Simulation summary

formula  symmetry  system  functional  remark  result
GeAs₂O₄  No. 14  Asᵢ defect, in the growth that favours it most  r²SCAN with HSE06 band edges  further charges may be stable  formation energy in the +3 charge state with the Fermi level at the valence band maximum -0.73 eV; formation energy in the +1 charge state with the Fermi level at the valence band maximum 1.01 eV; formation energy in the 0 charge state with the Fermi level at the valence band maximum 2.46 eV; formation energy in the -1 charge state with the Fermi level at the valence band maximum 4.00 eV; formation energy in the -2 charge state with the Fermi level at the valence band maximum 7.13 eV
SrCuGa  No. 194  -  BEEF-vdW  -  volume 24.8 Å³ per atom
La₃Ni₂Ga₃  No. 189  -  r2SCAN  -  absolute value of eQV_zz/h at the nickel nucleus 30.2 MHz; highest-frequency Ni NQR line 15.1 MHz; main component Vzz of the EFG tensor at Ga -5.51 ×10²¹ V/m²; gallium electric field gradient (EFG) asymmetry parameter 0.08; absolute value of eQV_zz/h at the gallium nucleus 22.8 MHz; highest-frequency Ga NQR line 11.4 MHz
Sc₃Si₂  No. 127  -  r2SCAN  -  heat of formation -0.77 eV atom⁻¹
Cd₃HgZn₄S₈  No. 160  -  PET-OMat-S (machine-learned potential)  without LO-TO splitting  highest Γ-point phonon frequency 320 cm^-1
TiVB2  Amm2  -  r2SCAN  -  bulk modulus B 247 GPa
BaMg₁₁Au  No. 12  -  r2SCAN  -  elastic stiffness constant C11 71.1 GPa; elastic stiffness constant C12 21.7 GPa; elastic stiffness constant C13 22.6 GPa; elastic stiffness constant C22 68.2 GPa; elastic stiffness constant C23 29.4 GPa; elastic stiffness constant C33 63.0 GPa
Ba₂SrGa₂  No. 164  -  r2SCAN  -  ε′(633 nm) -6.1; Im(ε) at 633 nm 13
Na₂Hf₂O₅  No. 12  -  r2SCAN  -  heat of formation -2.98 eV atom⁻¹
VSeS  No. 166  -  r²SCAN+rVV10  -  ρ 4.65 g/cm³
HfSiO4  I41/amd  Hf vacancy  r2SCAN  the host may rearrange around v_Hf(+2); the host may rearrange around v_Hf(+1)  ε(2+/+) − Ev -0.03 eV
Ga7AlP8  F-43m  Cr on Ga's site, site 4a at 0 0 0  r²SCAN with HSE06 band edges  -  emission FWHM at 300 K for hole capture in charge state -1 0.20 eV
Hf₄PdAg  No. 65  -  HISS+SOC  -  calculated energy gap 0.00 eV
TlMnZrTe₃  No. 63  -  r²SCAN+rVV10  -  Drude plasma frequency 1.90 eV; root-mean-square Fermi velocity 3.37 ×10⁵ m/s; figure of merit ρ0λ 48.8 ×10⁻¹⁶ Ω m²; smallest intraband plasma frequency 1.28 eV; plasma frequency along the direction where it is highest 2.26 eV; ρ × λ (best axis) 32.8 ×10⁻¹⁶ Ω m²
MgMn₅Cr(PO₄)₆  No. 1  -  r²SCAN+U  -  E_hull 47 meV atom⁻¹; ρ 3.41 g/cm³
Pd6Zn  R-3m  -  r2SCAN  -  imaginary part of the interband dielectric function at 0.5 eV 131; imaginary part of the interband dielectric function at 0.75 eV 50; imaginary part of the interband dielectric function at 1 eV 38; imaginary part of the interband dielectric function at 1.25 eV 31; imaginary part of the interband dielectric function at 1.5 eV 23; imaginary part of the interband dielectric function at 2 eV 17
Ni6Ge2Si  P-62m  -  r2SCAN  -  main component Vzz of the EFG tensor at Ge 8.96 ×10²¹ V/m²; germanium electric field gradient (EFG) asymmetry parameter 0.00; absolute value of eQV_zz/h at the germanium nucleus 42.4 MHz; highest-frequency Ge NQR line 7.07 MHz; main component Vzz of the EFG tensor at Si -0.14 ×10²¹ V/m²; silicon electric field gradient (EFG) asymmetry parameter 0.00
cysteine (C₃H₇NO₂S)  No. 14  -  r²SCAN+rVV10  -  per-atom electron population of the occupied N(2p) states 3.9; DOS-weighted average of E − E_VBM over occupied N 2p states -6.78 eV; per-atom electron population of the occupied S(3p) states 4.3; DOS-weighted average of E − E_VBM over occupied S 3p states -2.16 eV
La₃SnO₆  No. 148  conduction electrons  r²SCAN + spin-orbit coupling  -  thermoelectric power (TEP) at 600 K with doping of 1e+18 per cubic centimetre -726 uV/K; thermoelectric power (TEP) at 600 K with doping of 1e+19 per cubic centimetre -528 uV/K; thermoelectric power (TEP) at 600 K with doping of 1e+20 per cubic centimetre -328 uV/K; thermoelectric power (TEP) at 600 K with doping of 1e+21 per cubic centimetre -117 uV/K
Na3BiO3  I-43m  electrons  r²SCAN + spin-orbit coupling  The electrons are so heavy that they may hop rather than move in bands, which the calculation assumes  thermoelectric power (TEP) at 600 K with doping of 1e+18 per cubic centimetre -751 uV/K; thermoelectric power (TEP) at 600 K with doping of 1e+19 per cubic centimetre -552 uV/K; thermoelectric power (TEP) at 600 K with doping of 1e+20 per cubic centimetre -353 uV/K; thermoelectric power (TEP) at 600 K with doping of 1e+21 per cubic centimetre -145 uV/K
double perovskite Sr₂GdSbO₆  -  -  r²SCAN shifted to the HSE06 gap  -  principal refractive index at 589 nm (axis nearly normal to the ab plane) 1.92; refractive index nb at 589 nm 1.92; n(589 nm) at 7° from the a axis 1.93
PtFeO₂  -  thin film exposing the (112̄0) face, about 8 Å thick (on the ordered crystal's own axes), with Cr for the outermost Fe  vdW-DF2  -  net magnetization 0.37 μB/atom
NbCu  No. 63  -  r2SCAN  -  per-atom electron population of the occupied Nb(4d) states 4.4; occupied Nb 4d band centre relative to EF -2.05 eV; per-atom electron population of the occupied Cu(3d) states 9.7; occupied Cu 3d band centre relative to EF -3.34 eV
MoTeSe  No. 160  -  r²SCAN and r²SCAN+rVV10  -  highest linear electro-optical (Pockels) coefficient 2.61 pm/V; largest EO figure of merit n³r 57.3 pm/V; maximum n³r/ε with ε along the applied field 7.17 pm/V
NiO2  P63mc  -0.75% biaxial strain in the (0001) plane  HSE06+D3  -  calculated energy gap 2.75 eV
NbVO4  P2/c  -  HSE06  -  calculated energy gap 2.84 eV
TlFeSe₂  No. 12  -  r²SCAN+rVV10  -  DOS-weighted average of E − E_VBM over occupied Se 4p states -2.53 eV
BaCo₂(PO₄)₂  No. 147  -  r²SCAN+U shifted to the HSE06 gap  -  long-wavelength index of refraction 1.61; optical dielectric constant 2.61; n(589 nm) 1.63; double refraction at long wavelengths 0.013; birefringence at 589 nm 0.014; V-number 55
CuAuIn₂Te₄  No. 82  -  r²SCAN+rVV10  -  E_hull 25 meV atom⁻¹; cohesion energy 3.19 eV atom⁻¹; ρ 6.65 g/cm³; ΔHf (incl. SOC) -0.278 eV atom⁻¹
lead palladium oxide (PbPdO₂)  No. 74  -  HSE06  -  calculated energy gap 0.95 eV
Sc₆Te₃Se₂S  No. 12  -  HSE06  -  calculated energy gap 0.00 eV
BaTiAs₂  No. 64  -  r2SCAN  -  net magnetization 0.00 μB/atom